Simulation summary

Within r2SCAN, Ni2P (nickel phosphide) in Fm-3m is found to have a cell volume (Z = 4) of 140.7 Å³.
Within r2SCAN+rVV10, Ti2Sb in I4/mmm is found to have a unit cell volume (Z = 4) of 225.8 Å³.
Within vdW-DF3-opt1, AgHg2AlS4 in I-42m is found to have a volume of the conventional unit cell of 372.7 Å³, a number of atoms in the cell of 16 and a volume per atom of 23.29 Å³.
Ru2TiSi (ruthenium titanium silicide) in P4/mmm was studied in r2SCAN, where its volume of the unit cell (4 atoms) equals 52.96 Å³.
LiSrSb (lithium strontium antimonide) in Pnma was studied in r2SCAN+rVV10, where its volume of the conventional unit cell (12 atoms) equals 325.7 Å³ and its volume per atom equals 27.14 Å³.
NbCrSi in P-62m was studied in SevenNet-l3i5 (machine-learned potential), where its volume of the unit cell (Z = 3) equals 127.4 Å³.
CuBiH4 (copper bismuth hydride) in Cmmm was studied in LDA, where its unit cell volume equals 127.8 Å³ and its number of formula units Z equals 2.
Y4AsSb2Se in P2/m was studied in PET-MAD-S 1.6 (machine-learned potential), where its unit cell volume equals 216.4 Å³, its number of atoms in the cell equals 8 and its volume per atom equals 27.05 Å³.